At the PET-OMat-S (machine-learned potential) level, monoclinic Al5PtCo2Ag2 (C2/m) shows a unit cell volume (20 atoms) of 283.6 Å³.
At the DFT (PBEsol) level, cubic Cu7Ru (Fm-3m) shows a unit cell volume of 374.0 Å³ and a number of atoms in the cell of 32.
At the r²SCAN+rVV10 level, monoclinic Ga2InSb3 (Cc) shows a unit cell volume of 728.9 Å³ and a number of formula units Z of 4.
According to r2SCAN meta-GGA, monoclinic NiZrTiSi3 (Pm) has a unit cell volume (Z = 1) of 90.88 Å³.
According to DFT (PBE), tetragonal Al2AsSb (P-4m2) has a unit cell volume of 107.5 Å³ and a number of formula units Z of 1.
At the MACE-MPA-0 (machine-learned potential) level, LaLuIn2O6 (R32) shows a unit cell volume (hexagonal axes, Z = 3) of 416.0 Å³.
At the DFT (PBEsol) level, LiMnSb2 (P4/nmm) shows a unit cell volume (8 atoms) of 168.9 Å³ and a volume per atom of 21.12 Å³.
According to r²SCAN+rVV10, hexagonal BeCsAs (P63/mmc) has a unit cell volume (6 atoms) of 155.9 Å³.
According to DFT (PBEsol), orthorhombic CdSbSnBr (Pmmn) has a unit cell volume of 218.8 Å³, a number of formula units Z of 2 and a volume per atom of 27.35 Å³.
According to HSE06 hybrid DFT, HfNb2Ru3N6 (P312) has a unit cell volume (12 atoms) of 123.0 Å³.
According to DFT (PBEsol), cubic TiSrO3 has a unit cell volume (5 atoms) of 58.98 Å³.
According to DFT-LDA, tetragonal Sn5Rh5Fe3Ti5 (I-4m2) has a unit cell volume of 558.0 Å³ and a number of atoms in the cell of 36.
At the MACE-MPA-0 (machine-learned potential) level, La2Y3LiS8 (P1) shows a unit cell volume (14 atoms) of 305.7 Å³.
According to HSE06 hybrid DFT, tetragonal Ni2RhW (P4/mmm) has a unit cell volume (4 atoms) of 49.68 Å³.
According to r2SCAN meta-GGA, cubic GaPtBa (P213) has a unit cell volume of 324.6 Å³ and a number of formula units Z of 4.
At the DFT (PBEsol) level, ε-Ag3Sn (Pmmn) shows a unit cell volume (Z = 2) of 145.2 Å³.